With MACE-MPA-0+D3(BJ) (machine-learned potential), we obtain for Cs3TlIn2O6 (space group C2/m) a unit cell volume of 424.8 Å³ and a number of formula units Z of 2.
Calculations on CsRbCaZnBr<sub>6</sub> (space group F-43m, cubic) with GGA-PBE yield a conventional cell volume (40 atoms) of 1361 Å³.
Calculations on Ta<sub>2</sub>Nb<sub>2</sub>Co<sub>4</sub>Si<sub>3</sub>Ge (space group I-42m, tetragonal) with HSE yield a volume of the conventional unit cell of 349.0 Å³ and a number of atoms in the cell of 24.
Calculations on Ca<sub>2</sub>YS<sub>3</sub> (calcium yttrium sulfide) (space group C2/m, monoclinic) with r²SCAN yield a unit cell volume (Z = 4) of 532.3 Å³ and a volume per atom of 22.18 Å³.
Calculations on Tl<sub>3</sub>SbS<sub>4</sub> (space group P-1, triclinic) with r2SCAN+rVV10 yield a volume of the conventional unit cell (Z = 2) of 440.6 Å³.
With PET-OMat-S (machine-learned potential), we obtain for MgCdSn<sub>2</sub>P<sub>4</sub> (magnesium cadmium tin phosphide) (space group I-4, tetragonal) a cell volume (16 atoms) of 413.7 Å³.
Calculations on KTe<sub>2</sub>O<sub>6</sub> (space group Fd-3m, cubic) with r²SCAN yield a cell volume V (Z = 8) of 1119 Å³.
With SOGGA, we obtain for Au<sub>2</sub>InAg<sub>2</sub>Sb (gold indium silver antimonide) (space group P-4m2, tetragonal) a unit cell volume of 128.9 Å³ and a number of atoms in the cell of 6.
Calculations on GaAl<sub>3</sub>O<sub>6</sub> (gallium aluminum oxide) (space group R32, rhombohedral) with GGA-PBEsol yield a unit-cell volume (hexagonal axes) of 532.6 Å³, a number of atoms in the cell of 60 and a volume per atom of 8.877 Å³.
With r²SCAN, we obtain for Ti<sub>5</sub>VC<sub>4</sub> (titanium vanadium carbide) (space group C2/m, monoclinic) a conventional cell volume of 234.2 Å³, a number of atoms in the cell of 20 and a volume per atom of 11.71 Å³.
With r²SCAN, we obtain for intermetallic Ti<sub>2</sub>Sn<sub>3</sub> (space group Cmce, orthorhombic) a unit cell volume (Z = 8) of 839.2 Å³ and a volume per atom of 20.98 Å³.
Calculations on NaAsTe2 (space group R3m) with GGA-PBEsol yield a cell volume (hexagonal axes, Z = 3) of 340.1 Å³ and a volume per atom of 28.34 Å³.
Calculations on I-copper tungsten selenide with GGA-PBE yield a cell volume of 381.1 Å³ and a number of atoms in the cell of 14.
With r2SCANh, we obtain for Cu<sub>8</sub>SnGe<sub>7</sub>O<sub>8</sub>N<sub>8</sub> (space group Cm, monoclinic) a cell volume (64 atoms) of 864.0 Å³.
Calculations on rock-salt NbC (space group Fm-3m) with GGA-PBEsol yield a cell volume (8 atoms) of 89.43 Å³.
Calculations on Li<sub>2</sub>CaMgBr<sub>6</sub> (lithium calcium magnesium bromide) (space group R3, rhombohedral) with r²SCAN yield a unit cell volume (hexagonal axes, 30 atoms) of 779.3 Å³.
With r²SCAN, we obtain for SrMg<sub>5</sub>P<sub>4</sub> (strontium magnesium phosphide) (space group P-3m1, trigonal) a cell volume V (10 atoms) of 212.2 Å³.
Calculations on Pd<sub>5</sub>CoGeSi<sub>2</sub> (space group Amm2, orthorhombic) with BLYP yield a cell volume V (18 atoms) of 276.2 Å³.
Calculations on Au5Ga6Al6Si (space group Cm) with r²SCAN yield a conventional cell volume of 653.8 Å³, a number of atoms in the cell of 36 and a volume per atom of 18.16 Å³.
Calculations on Al<sub>2</sub>TeO<sub>6</sub> (space group P4<sub>2</sub>/mnm, tetragonal) with r²SCAN yield a conventional cell volume of 173.2 Å³ and a number of atoms in the cell of 18.
With MACE-MPA-0+D3(BJ) (machine-learned potential), we obtain for CaLa<sub>2</sub>O<sub>4</sub> (calcium lanthanum oxide) (space group Fd-3m, cubic) a volume of the unit cell of 1037 Å³ and a number of formula units Z of 8.
Calculations on Ag<sub>4</sub>ZrTe<sub>4</sub> (silver zirconium telluride) (space group I-42m, tetragonal) with PET-OMat-S (machine-learned potential) yield a volume of the unit cell (Z = 2) of 557.9 Å³ and a volume per atom of 31.00 Å³.
Calculations on PbSi<sub>2</sub>Ge<sub>3</sub> (space group Pmn2<sub>1</sub>, orthorhombic) with PET-OMAD-S (machine-learned potential) yield a cell volume of 290.5 Å³ and a number of formula units Z of 2.
With r²SCAN, we obtain for intermetallic PdAgZn<sub>4</sub> (space group F-43m, cubic) a cell volume V of 345.4 Å³ and a number of formula units Z of 4.